Computed values

Calculations on the rock-salt LiF(100)/orthorhombic SrBi2Ta2O9(100) interface with r2SCAN+rVV10 with HSE06 band edges yield a valence band offset of LiF with respect to SrBi2Ta2O9 of -1.82 eV and a conduction band offset of LiF with respect to SrBi2Ta2O9 of 6.29 eV.